Computed values

When the Y-Cu-Au-Sn compound Y2CuAuSn2 [Pm] is calculated with r2SCAN, the formation energy relative to the convex hull is 9 meV/atom, the energy of cohesion is 4.49 eV/atom, the DOS at E_F is 0.09 per eV per atom, the unrenormalised electronic heat capacity coefficient is 1.32 mJ/(mol K²), the density ρ is 7.87 g/cm3 and the formation energy with SOC is -0.827 eV/atom.
We ran r2SCAN on Ti6Co5Ir [Immm] and found that its formation energy relative to the convex hull is 0.0 meV/atom, its energy of cohesion is 5.43 eV/atom, its DOS at E_F is 0.61 per eV per atom, its unrenormalised electronic heat capacity coefficient is 17.3 mJ/(mol K²), its density ρ is 7.84 g/cm3 and its formation energy with SOC is -0.521 eV/atom.